At the a learned potential, harmonic, at constant volume, on a structure that the potential relaxed and DFT didn't level, MgPd2Be in P4/mmm (element: Pd) shows a MLIP harmonic C_V(298 K) of 88.8 J/(mol K).

According to GGA-PBEsol, ZrCoP in F-43m has a wavenumber of the lowest-lying optical phonon at the Brillouin zone centre (negative if imaginary) of 266.8 cm^-1, an average ε_∞ of 17.46, an average linear thermal expansion coefficient at 300 K of 7.128 10⁻⁶/K, a Grüneisen γ(300 K) of 1.600, a constant-pressure heat capacity (Cp) at 300 K of 66.99 J/(mol K) and an entropy S at T = 298.15 K of 72.00 J/(mol K).

According to PBEsol, harmonic, at constant volume, A-site-ordered perovskite CaCu3Fe4O12 in Im-3 (element: Cu) has a PBEsol harmonic phonon heat capacity C_V at 298 K of 376 J/(mol K).

At the PET-OMAD-S (machine-learned potential) level, Ti3Al in P63/mmc (at 4.5 GPa) shows a wavenumber of the lowest-lying optical phonon at the Brillouin zone centre (negative if imaginary) of 167.8 cm^-1, an average linear thermal expansion coefficient at 300 K of 1.842 10⁻⁶/K, a CTE perpendicular to c at 300 K of 3.584 10⁻⁶/K, a linear expansion coefficient α_∥c at 300 K of -1.641 10⁻⁶/K, a Grüneisen γ(300 K) of 0.311 and a constant-pressure heat capacity (Cp) at 300 K of 89.48 J/(mol K). In the lab, Ti3Al (D0_19, P63/mmc) at ambient pressure shows a linear thermal expansion coefficient of 12 10⁻⁶/K. In the lab, Ti3Al (P63/mmc) at ambient pressure shows a linear thermal expansion coefficient of 12 10⁻⁶/K (296 to 1273 K).

According to PBEsol, harmonic, LT-TiPtGe (element: Ge) has an upper bound over lower bound of the lowest phononic bandgap from DFT-PBEsol (taken as 1 without a gap) of 1.07, a zero-point vibrational energy calculated with PBEsol of 35.3 meV atom⁻¹, a phonon entropy at 298 K calculated with the PBEsol functional of 91.2 J/(mol K), an average Ge vibrational frequency (PBEsol) of 186 cm^-1, a PBEsol average force constant of germanium of 157 N/m and a one-dimensional root mean square displacement of germanium atoms at 0 K (PBEsol) of 0.0374 Å.

According to r2SCAN+rVV10, harmonic, TlLuSe2 in R-3m has a DFT (r2SCAN) vibrational entropy at T = 298 K of 185.6 J/(mol K), a min. cell-doubling phonon freq. (r2SCAN, imaginary as negative) of 33 cm^-1, a highest Γ-point phonon frequency without LO-TO splitting (r2SCAN) of 172 cm^-1, an average phonon frequency (r2SCAN) of 103 cm^-1, a zero-point energy (r2SCAN) of 19.2 meV atom⁻¹ and a band-edge frequency ratio f_upper/f_lower of the first phononic bandgap calculated with r2SCAN (1 if no gap exists) of 1.08.

According to PET-OMAD-S (machine-learned potential), lithium hydride (LiH) in Fm-3m (remark: doubtful) has an average linear thermal expansion coefficient at 300 K of 11.31 10⁻⁶/K, a Grüneisen γ(300 K) of 0.454, a constant-pressure heat capacity (Cp) at 300 K of 27.64 J/(mol K) and an entropy S at T = 298.15 K of 18.788 J/(mol K). When LiH (Fm-3m) is measured, the linear thermal expansion coefficient is 35.22 10⁻⁶/K (298 K), the heat capacity is 27.9 J/(mol K) (298.15 K) and the standard entropy is 20 J/(mol K) (298.15 K).

At the GGA-PBEsol level, B1 magnesium selenide (MgSe) shows an average linear thermal expansion coefficient at 300 K of 16.78 10⁻⁶/K, a Grüneisen γ(300 K) of 1.708, a constant-pressure heat capacity (Cp) at 300 K of 48.24 J/(mol K) and an entropy S at T = 298.15 K of 66.24 J/(mol K). In experiments on it, the heat capacity is 47.98 J/(mol K) (rock salt, 298 K) and the standard entropy is 62.76 J/(mol K) (rock salt, 298 K).

At the PBEsol+DMFT at 600 K with a fixed double counting, paramagnetic level, tetragonal iron hemiboride in I4/mcm (double counting: fixed, kelvin: 600) shows a DMFT gap in the paramagnetic phase of 0.0 eV, a mass enhancement m*/m from DFT+DMFT of 2.5, a coefficient of the T-linear electronic heat capacity per formula unit in DMFT of 46.1 mJ/(mol K²), a largest PM-state long-lived site magnetic moment along one axis calculated with DMFT of 1.1 μB and a largest equal-time local moment along one axis in DMFT of 2.03 μB. As measured, Fe2B (I4/mcm) has a band gap of 0 eV (a metal, no gap) and a Sommerfeld coefficient of 10.641 mJ/(mol K²).

At the harmonic phonons (r2SCAN+U, with PBEsol+U's Born charges) level, ilmenite-type nickel titanium trioxide (NiTiO3) shows a ratio of upper to lower edge of the lowest phonon band gap (r2SCAN+U, 1 if no gap) of 1, a zero-point vibrational energy (ZPVE) calculated with r2SCAN+U of 70.4 meV atom⁻¹, a vibrational entropy at 298 K (r2SCAN+U) of 82.0 J/(mol K) and a phonon heat capacity at 298 K in the harmonic approximation (r2SCAN+U) of 93.5 J/(mol K). As measured, it has a standard entropy of 85.8 J/(mol K) (298 K) and a heat capacity of 99.25 J/(mol K) (298 K).

At the GGA-PBEsol level, L21 ScNi2Sn shows a wavenumber of the lowest-lying optical phonon at the Brillouin zone centre (negative if imaginary) of 105.7 cm^-1, an average linear thermal expansion coefficient at 300 K of 13.94 10⁻⁶/K, a Grüneisen γ(300 K) of 2.215, a constant-pressure heat capacity (Cp) at 300 K of 99.04 J/(mol K) and an entropy S at T = 298.15 K of 141.08 J/(mol K).

At the a learned potential, quasi-harmonic to first order, at constant pressure, on a structure that the potential relaxed and DFT didn't level, K3YB2O6 in Pbcn shows a heat capacity at constant pressure at 300 K by a learned potential of 216 J/(mol K).

According to GGA-PBEsol, B1 scandium monophosphide (ScP) has an average linear thermal expansion coefficient at 300 K of 9.294 10⁻⁶/K, a Grüneisen γ(300 K) of 1.440, a constant-pressure heat capacity (Cp) at 300 K of 44.42 J/(mol K) and an entropy S at T = 298.15 K of 45.80 J/(mol K).

According to a learned potential, quasi-harmonic to first order, at constant pressure, on a structure that the potential relaxed and DFT didn't, NaLi2In in Fm-3m has a heat capacity at constant pressure at 300 K by a learned potential of 96.8 J/(mol K).

According to DFT-LDA, cubic zinc monosulfide (ZnS) (at 10 GPa) has a Grüneisen γ(300 K) of 0.278, a constant-pressure heat capacity (Cp) at 300 K of 43.24 J/(mol K) and an entropy S at T = 298.15 K of 54.90 J/(mol K). In experiments on ZnS (cubic, F-43m) at ambient pressure, the standard entropy is 57.7 J/(mol K) (298 K). In experiments on ZnS (sphalerite, F-43m) at ambient pressure, the heat capacity is 11 cal/(mol K) (298 K). In experiments on ZnS (zincblende, F-43m) at ambient pressure, the Grüneisen parameter is -0.14 (low-temperature limit, from thermal expansion).

At the PET-OMAD, quasi-harmonic to first order, at constant pressure (on a structure that the potential relaxed and DFT didn't) level, ZnZrN2 in P63/mmc shows a heat capacity at constant pressure at 300 K by a learned potential of 77.2 J/(mol K).

At the PBEsol, harmonic level, CsZn4P3 in P4/mmm (element: Cs) shows an upper bound over lower bound of the lowest phononic bandgap from DFT-PBEsol (taken as 1 without a gap) of 1, a zero-point vibrational energy calculated with PBEsol of 30.1 meV atom⁻¹, a phonon entropy at 298 K calculated with the PBEsol functional of 294.4 J/(mol K), an average Cs vibrational frequency (PBEsol) of 56 cm^-1, a PBEsol average force constant of cesium of 27 N/m and a one-dimensional root mean square displacement of cesium atoms at 0 K (PBEsol) of 0.0488 Å.

According to PBEsol, harmonic, Zr2B2S in P63/mmc has an upper bound over lower bound of the lowest phononic bandgap from DFT-PBEsol (taken as 1 without a gap) of 1.09, a zero-point vibrational energy calculated with PBEsol of 70.3 meV atom⁻¹ and a phonon entropy at 298 K calculated with the PBEsol functional of 82.5 J/(mol K).

According to PET-OMAD-S (machine-learned potential), ScAlN2 in R3m has a wavenumber of the lowest-lying optical phonon at the Brillouin zone centre (negative if imaginary) of 165.8 cm^-1, an average linear thermal expansion coefficient at 300 K of 3.747 10⁻⁶/K, a CTE perpendicular to c at 300 K of 5.391 10⁻⁶/K, a linear expansion coefficient α_∥c at 300 K of 0.458 10⁻⁶/K, a Grüneisen γ(300 K) of 0.784 and a constant-pressure heat capacity (Cp) at 300 K of 69.40 J/(mol K).

At the GGA-PBEsol level, dolomite-type SrB2SnO6 shows a wavenumber of the lowest-lying optical phonon at the Brillouin zone centre (negative if imaginary) of 117.0 cm^-1, an average linear thermal expansion coefficient at 300 K of 4.034 10⁻⁶/K, a Grüneisen γ(300 K) of 0.570, a constant-pressure heat capacity (Cp) at 300 K of 163.1 J/(mol K) and an entropy S at T = 298.15 K of 170.8 J/(mol K).

At the GGA-PBEsol level, shandite-type Ni3Pb2Se2 in R-3m (remark: doubtful: differences from other cells or methods may come from unequal k-meshes, smearings or other settings) shows an average linear thermal expansion coefficient at 300 K of 19.22 10⁻⁶/K, a CTE perpendicular to c at 300 K of 17.79 10⁻⁶/K, a linear expansion coefficient α_∥c at 300 K of 22.06 10⁻⁶/K, a Grüneisen γ(300 K) of 1.852, a constant-pressure heat capacity (Cp) at 300 K of 175.35 J/(mol K) and an entropy S at T = 298.15 K of 292.60 J/(mol K).

According to GGA-PBEsol, Ag2BrCl in P4/mmm has an average linear thermal expansion coefficient at 300 K of 29.73 10⁻⁶/K, a Grüneisen γ(300 K) of 2.579, a constant-pressure heat capacity (Cp) at 300 K of 104.76 J/(mol K) and an entropy S at T = 298.15 K of 201.08 J/(mol K).

According to a learned potential, harmonic, at constant volume, on a structure that the potential relaxed and DFT didn't, RbVWO6 in Cc (element: Rb) has a MLIP harmonic C_V(298 K) of 167.4 J/(mol K).

According to a learned potential, harmonic, at constant volume, on a structure that the potential relaxed and DFT didn't, HfCoGe in P-62m has a MLIP harmonic C_V(298 K) of 70.2 J/(mol K).

According to r2SCAN+rVV10, harmonic, NaHgAs in Pbcm (element: Na) has a band-edge frequency ratio f_upper/f_lower of the first phononic bandgap calculated with r2SCAN (1 if no gap exists) of 1.16, a zero-point energy (r2SCAN) of 20.4 meV atom⁻¹, a DFT (r2SCAN) vibrational entropy at T = 298 K of 142.2 J/(mol K), a Na phonon band center from r2SCAN of 125 cm^-1 and a Na-sublattice mean force constant at the r2SCAN level of 25 N/m.

At the PBEsol, harmonic level, Hf3Be4H in Imm2 shows an upper bound over lower bound of the lowest phononic bandgap from DFT-PBEsol (taken as 1 without a gap) of 1.26, a zero-point vibrational energy calculated with PBEsol of 76.8 meV atom⁻¹, a phonon entropy at 298 K calculated with the PBEsol functional of 174.4 J/(mol K) and a PBEsol harmonic phonon heat capacity C_V at 298 K of 143.2 J/(mol K).

At the GGA-PBEsol level, AlB2-type vanadium diboride (VB2) in P6/mmm shows an average linear thermal expansion coefficient at 300 K of 5.383 10⁻⁶/K, a Grüneisen γ(300 K) of 1.468, a constant-pressure heat capacity (Cp) at 300 K of 45.60 J/(mol K) and an entropy S at T = 298.15 K of 30.75 J/(mol K). Experimentally, it has a linear thermal expansion coefficient of 7.6 10⁻⁶/K (300 to 1300 K), a heat capacity of 46.98 J/(mol K) (AlB2 type) and a standard entropy of 30.12 J/(mol K) (298.15 K).

At the PET-OMAD, quasi-harmonic to first order, at constant pressure, on a structure that the potential relaxed and DFT didn't level, LiCu3Zn2 in P-3m1 shows a heat capacity at constant pressure at 300 K by a learned potential of 144.0 J/(mol K).

According to PBEsol+DMFT at 600 K with J = 0.44 eV and a fixed double counting, paramagnetic, cobalt disulphide (CoS2) in Pa-3 (j: 0.44, double counting: fixed, kelvin: 600) has a DMFT gap in the paramagnetic phase of 0.0 eV, a mass enhancement m*/m from DFT+DMFT of 2.0, a coefficient of the T-linear electronic heat capacity per formula unit in DMFT of 13.5 mJ/(mol K²), a largest PM-state long-lived site magnetic moment along one axis calculated with DMFT of 0.6 μB and a largest equal-time local moment along one axis in DMFT of 1.38 μB. When CoS2 (Pa-3) is measured, the band gap is 0 eV (a metal, no gap) and the Sommerfeld coefficient is 21.6 mJ/(mol K²) (single crystal).

According to PET-OMAD-S (machine-learned potential), Hf3TiNi4Sn4 in P-43m has an average linear thermal expansion coefficient at 300 K of 8.966 10⁻⁶/K, a Grüneisen γ(300 K) of 1.534, a constant-pressure heat capacity (Cp) at 300 K of 285.6 J/(mol K) and an entropy S at T = 298.15 K of 393.7 J/(mol K).

At the PET-OMAD-S (machine-learned potential) level, Ga3P2Sb in I-4m2 shows a wavenumber of the lowest-lying optical phonon at the Brillouin zone centre (negative if imaginary) of 63.67 cm^-1, an average linear thermal expansion coefficient at 300 K of 4.496 10⁻⁶/K, a Grüneisen γ(300 K) of 0.532, a constant-pressure heat capacity (Cp) at 300 K of 136.50 J/(mol K) and an entropy S at T = 298.15 K of 186.72 J/(mol K).

According to r2SCAN, harmonic, at constant volume, Na2TaSbO6 in P21/c (element: Sb) has a harmonic heat capacity C_V at 298 K (r2SCAN) of 194 J/(mol K).